Simulation summary

1. FeMn4Ge (No. 12): r²SCAN mass density 7.19 g cm⁻³, decomposition energy (negative if stable) 30 meV per atom, energy of cohesion 3.66 eV per atom, density of states at the Fermi level 0.55 per eV per atom
2. AlAu2Y (No. 194): r²SCAN mass density 10.55 g cm⁻³, decomposition energy (negative if stable) 16 meV per atom, energy of cohesion 4.46 eV per atom, density of states at the Fermi level 0.47 per eV per atom
3. Ni2Zr5Th (No. 11): r²SCAN mass density 7.99 g cm⁻³, decomposition energy (negative if stable) 31 meV per atom, energy of cohesion 5.66 eV per atom, density of states at the Fermi level 1.00 per eV per atom
4. CsSi27Sb3 (No. 162): r²SCAN mass density 2.94 g cm⁻³, decomposition energy (negative if stable) 52 meV per atom, energy of cohesion 4.33 eV per atom, density of states at the Fermi level 0.16 per eV per atom
5. Al3MoHf2 (No. 63): r²SCAN mass density 8.48 g cm⁻³, energy of cohesion 5.31 eV per atom, density of states at the Fermi level 0.542 per eV per atom
6. In2Co2Si3 (No. 166): r²SCAN mass density 6.32 g cm⁻³, energy of cohesion 4.30 eV per atom, density of states at the Fermi level 0.36 per eV per atom
7. V3C2N (No. 12): r²SCAN mass density 5.994 g cm⁻³, average nearest-neighbor distance 2.040 Å, average distance from V to its 6 nearest neighbors 2.066 Å
8. Ba2PdS2F2 (Cmcm): r2SCAN+rVV10 mass density 5.05 g cm⁻³, decomposition energy (negative if stable) 59 meV per atom, energy of cohesion 4.99 eV per atom
9. Ga3Ni3Ge2 (No. 160): r²SCAN mass density 7.77 g cm⁻³, energy of cohesion 4.07 eV per atom, density of states at the Fermi level 0.268 per eV per atom
10. a-Si9Sb10Te81 (at.%): a learned potential ρ 5.504 g cm⁻³, total atomic number density 28.076 atoms/nm³, average coordination number 2.682
11. MoGaO3 (No. 194): r2SCAN+U mass density 6.33 g cm⁻³, decomposition energy (negative if stable) -7 meV per atom
12. NdB2C (Pmma): r²SCAN mass density 6.01 g cm⁻³, decomposition energy (negative if stable) 70 meV per atom, density of states at the Fermi level 0.24 per eV per atom
13. V3NbO10 (No. 4): r²SCAN mass density 3.14 g cm⁻³, energy of cohesion 6.06 eV per atom
14. NiLa2Si3 (No. 189): r²SCAN mass density 5.654 g cm⁻³, average nearest-neighbor distance 2.623 Å, lattice constant a 10.65 Å, length of lattice vector c 3.775 Å, average first-shell bond length around the La site 3.459 Å
15. ordered Cd0.2Zn0.8Te0.8S0.2 (No. 44): r2SCAN+rVV10 mass density 5.56 g cm⁻³, decomposition energy (negative if stable) 28 meV per atom, energy of cohesion 2.71 eV per atom
16. Ho2Te3 (No. 70): r²SCAN mass density 6.83 g cm⁻³, decomposition energy (negative if stable) -119 meV per atom
17. Na5Fe3F14 (P4/mnc): r2SCAN+U mass density 3.30 g cm⁻³; vs experiment: Na5Fe3F14 (high-temperature phase): density = 3260 kg/m³
18. a-Nb2O5–SiO2 (37.9 mol% Nb2O5, 62.1 mol% SiO2): r2SCAN+rVV10 (remark: a learned potential made the glass) ρ 3.297 g cm⁻³, Young's modulus E 60.742 GPa, average coordination number of the cations 4.736, mean bond distance 1.815 Å, formation energy E_f -2.873 eV per atom
19. rock-salt LaSb (No. 225): r2SCAN+rVV10 mass density 6.21 g cm⁻³, decomposition energy (negative if stable) -270 meV per atom, energy of cohesion 5.03 eV per atom, density of states at the Fermi level 0.07 per eV per atom; vs experiment: cohesive energy = 913 kJ/mol, or 4.73 eV per atom (heats of formation)
20. Ga2Ag2LaSr (No. 164), +1.2% uniaxial strain along [11-20]: r²SCAN mass density 6.382 g cm⁻³, average nearest-neighbor distance 2.907 Å, minimum distance from Sr to its nearest neighbors 3.432 Å
21. a-Hf0.85Si0.15O1.41N0.4: r2SCAN+rVV10 (remark: a learned potential made the glass) ρ 8.68 g cm⁻³
22. GaFe3Si2 (No. 19): r²SCAN mass density 6.99 g cm⁻³, decomposition energy (negative if stable) 69 meV per atom, energy of cohesion 4.52 eV per atom, density of states at the Fermi level 0.47 per eV per atom
23. WTiN2 (No. 123): r²SCAN mass density 11.01 g cm⁻³, energy of cohesion 6.45 eV per atom, density of states at the Fermi level 0.50 per eV per atom
24. Zr2YLiN4 (No. 166): r2SCAN+rVV10 mass density 5.59 g cm⁻³, decomposition energy (negative if stable) 45 meV per atom, energy of cohesion 6.42 eV per atom